DFT results

At the r2SCAN level, monoclinic Fr2Li2Hg2TeSe3 (C2) shows a calculated VBM–CBM gap of 1.13 eV.

At the r2SCAN+D3(BJ) level, tetragonal Cu2TlGaSe4 (I-4) shows a calculated VBM–CBM gap of 0.00 eV.